Calculated properties

LuCoC (P42/mmc), double counting: fixed, bands: pbesol, kelvin: 600 by PBEsol+DMFT at 600 K with a fixed double counting, paramagnetic -> paramagnetic DMFT band gap 0.0 eV, mass enhancement m*/m from DFT+DMFT 2.17, Sommerfeld coefficient γ per formula unit from DMFT 15.1 mJ/(mol K²), largest long-lived local moment of the paramagnet along a single axis from dynamical mean-field theory 0.62 Bohr magnetons, largest DMFT instantaneous on-site magnetic moment (z component) 1.54 Bohr magnetons
cubic Al2Mn3C (No. 213), double counting: fixed, bands: r2scan, kelvin: 600 by r²SCAN+DMFT at 600 K with a fixed double counting, paramagnetic -> paramagnetic DMFT band gap 0.0 eV, largest long-lived local moment of the paramagnet along a single axis from dynamical mean-field theory 1.10 Bohr magnetons, largest DMFT instantaneous on-site magnetic moment (z component) 2.17 Bohr magnetons